DFT results

We ran r2SCAN on AlNi2Pt5Y2 [P4/mbm] and found that its average net Bader charge per Y atom is 1.81 e, its average net Bader charge per Ni atom is -0.04 e, its average net Bader charge per Pt atom is -1.06 e and its average net Bader charge per Al atom is 1.76 e. We ran r2SCAN on Ag6Ca12Sr [Im-3] and found that its average net Bader charge per Sr atom is -2.57 e, its average net Bader charge per Ca atom is 1.14 e and its average net Bader charge per Ag atom is -1.85 e. We ran r2SCAN on Cu2InPd6 [C2/m] and found that its average net Bader charge per Pd atom is -0.21 e, its average net Bader charge per Cu atom is 0.23 e and its average net Bader charge per In atom is 0.80 e. We ran r2SCAN on Ba2Ag2Ga3 [C2/m] and found that its average net Bader charge per Ba atom is 1.15 e, its average net Bader charge per Ag atom is -0.56 e and its average net Bader charge per Ga atom is -0.39 e. When AgAs2Y [I4/mmm] is calculated with r2SCAN, the average net Bader charge per Y atom is 1.79 e, the average net Bader charge per Ag atom is 0.02 e and the average net Bader charge per As atom is -0.90 e. We ran r2SCAN on Rh5In2As [Pbam] and found that its average net Bader charge per Rh atom is -0.34 e, its average net Bader charge per In atom is 0.80 e and its average net Bader charge per As atom is 0.13 e. We ran r²SCAN+rVV10 on ordered In0.5Al0.5Sb [R3m] and found that its average net Bader charge per In atom is 0.52 e, its average net Bader charge per Al atom is 1.76 e and its average net Bader charge per Sb atom is -1.14 e. When NbMn4P2 [P42/mnm] is calculated with r2SCAN, the average net Bader charge per Nb atom is 1.29 e, the average net Bader charge per Mn atom is 0.33 e and the average net Bader charge per P atom is -1.30 e. We ran r2SCAN on Ge13Ho3Os4 [Pm-3n] and found that its average net Bader charge per Ho atom is 1.69 e, its average net Bader charge per Os atom is -1.01 e and its average net Bader charge per Ge atom is -0.08 e. When Zr3CoAl3Sn2 [P-62m] is calculated with r2SCAN, the average net Bader charge per Zr atom is 1.31 e, the average net Bader charge per Co atom is -2.99 e, the average net Bader charge per Al atom is 1.00 e and the average net Bader charge per Sn atom is -1.97 e. We ran r2SCAN on hexagonal neodymium trihydroxide and found that its average net Bader charge per Nd atom is 2.30 e, its average net Bader charge per O atom is -1.31 e and its average net Bader charge per H atom is 0.54 e. When Cu4PdY [P-6m2] is calculated with r2SCAN, the average net Bader charge per Y atom is 1.77 e, the average net Bader charge per Pd atom is -0.84 e and the average net Bader charge per Cu atom is -0.23 e. We ran r2SCAN on HfRhPdAl [F-43m] and found that its average net Bader charge per Hf atom is 1.76 e, its average net Bader charge per Rh atom is -1.78 e, its average net Bader charge per Pd atom is -1.39 e and its average net Bader charge per Al atom is 1.40 e. We ran r2SCAN on FeRh14Sc [P4/mmm] and found that its average net Bader charge per Sc atom is 1.58 e, its average net Bader charge per Fe atom is 0.78 e and its average net Bader charge per Rh atom is -0.17 e. We ran r2SCAN on Al9Ca2Ir3 [Cmcm] and found that its average net Bader charge per Ca atom is 1.31 e, its average net Bader charge per Ir atom is -4.96 e and its average net Bader charge per Al atom is 1.36 e. When AuGaZr2 [P4/mmm] is calculated with r2SCAN, the average net Bader charge per Zr atom is 1.19 e, the average net Bader charge per Au atom is -1.30 e and the average net Bader charge per Ga atom is -1.07 e. We ran r2SCAN on Au5Mg4Mn [P4/mmm] and found that its average net Bader charge per Mg atom is 1.62 e, its average net Bader charge per Mn atom is 0.97 e and its average net Bader charge per Au atom is -1.49 e. When Hf5Sb9 [P4/n] is calculated with r2SCAN, the average net Bader charge per Hf atom is 1.50 e and the average net Bader charge per Sb atom is -0.83 e. We ran r2SCAN on Sr3Pd2Au3 [Cmcm] and found that its average net Bader charge per Sr atom is 1.42 e, its average net Bader charge per Pd atom is -0.73 e and its average net Bader charge per Au atom is -0.93 e. When C7H15NO4 [P21] is calculated with r²SCAN+rVV10, the average net Bader charge per C atom is 0.46 e, the average net Bader charge per H atom is 0.19 e, the average net Bader charge per O atom is -1.26 e and the average net Bader charge per N atom is -1.02 e. We ran r²SCAN+rVV10 on Ce3HfK3S8 [R-3m] and found that its average net Bader charge per K atom is 0.82 e, its average net Bader charge per Ce atom is 1.88 e, its average net Bader charge per Hf atom is 2.28 e and its average net Bader charge per S atom is -1.30 e. We ran r2SCAN on AgCrS4Ti [P1] and found that its average net Bader charge per Ag atom is 0.53 e, its average net Bader charge per Cr atom is 1.40 e, its average net Bader charge per Ti atom is 1.86 e and its average net Bader charge per S atom is -0.95 e. We ran r2SCAN on Cu3NiTi8 [P4/mmm] and found that its average net Bader charge per Ni atom is -1.42 e and its average net Bader charge per Cu atom is -1.19 e. When K3O7Si2Y [P63/mmc] is calculated with r2SCAN, the average net Bader charge per K atom is 0.85 e, the average net Bader charge per Y atom is 2.30 e, the average net Bader charge per Si atom is 3.31 e and the average net Bader charge per O atom is -1.64 e.